First-principles data

| Compound | Symmetry | Case | Theory | Result |
|---|---|---|---|---|
| rhombohedral RbCeSe2 (rubidium cerium selenide) | R-3m, No. 166 | - | r2SCAN+rVV10 | elastic shear modulus 21.6 GPa; elastic modulus 54.3 GPa; Poisson ratio 0.25; ρ 4.84 g/cc; bulk modulus of elasticity 36.8 GPa; universal anisotropy index A^U 0.76 |
| beta-TeO3 | - | native O interstitial (O_i) | HSE06 hybrid DFT | (+/0) donor level above the valence band 2.53 eV; (+/0) donor level below the conduction band 0.40 eV |
| tetragonal SrPtGeSi2 | I4mm, No. 107 | - | r2SCAN meta-GGA | n(Pt 5d) per atom summed over filled states 9.0; centroid of the occupied Pt 5d PDOS (EF = 0) -4.55 eV; n(Ge 4s) per atom summed over filled states 1.5; centroid of the occupied Ge 4s PDOS (EF = 0) -8.81 eV; n(Ge 4p) per atom summed over filled states 3.1; centroid of the occupied Ge 4p PDOS (EF = 0) -3.56 eV |
| cubic ZnCo2Te4 (zinc cobalt telluride) | Fd-3m, No. 227 | - | r2SCAN meta-GGA | Pugh's ductility index (B/G) 1.99; longitudinal elastic wave velocity (vl) 4.11 km/s; transverse speed of sound 2.25 km/s; average elastic wave velocity vm 2.51 km/s; θD 263 K; κL,min 0.59 W/(m·K) |